Calculated properties

r²SCAN predicts that MnNiPdGa in F-43m, no. 216 has a cell volume (16 atoms) of 214.4 Å³.
rev-vdW-DF2 predicts that SnAs2S in Pmn21, no. 31 has a unit cell volume of 190.6 Å³ and a number of atoms in the cell of 8.
HSE06 predicts that PtSn2 in Pnnm has a unit cell volume (6 atoms) of 139.4 Å³.
rev-vdW-DF2 gives magnesia (MgO) in Fm-3m, no. 225 a volume of the conventional unit cell of 77.94 Å³, a number of atoms in the cell of 8 and a volume per atom of 9.743 Å³.
OFR2 gives CuAgCdSnSSe3 in P1, no. 1 a volume of the conventional unit cell (Z = 1) of 198.2 Å³ and a volume per atom of 24.77 Å³.
r2SCAN+D4 gives NbI2Br2 in Immm, no. 71 a unit cell volume of 670.6 Å³ and a number of atoms in the cell of 20.
r²SCAN gives Cu2BeRe4O16 in I4122 a cell volume (Z = 4) of 3656 Å³.
r²SCAN predicts that CaSi6N8 in Imm2 has a cell volume (Z = 2) of 351.0 Å³.